Calculated properties

Compound; Space group; Method; Distance to the convex hull [meV per atom]; Atomisation energy per atom [eV atom⁻¹]; Density of states at the Fermi energy [per eV per atom]; Sommerfeld constant without mass enhancement [mJ/(mol K²)]; ρ_calc [g cm⁻³]
Ag6YLa2; #191; DFT (r2SCAN); 35; 3.51; 0.76; 16.02; 7.88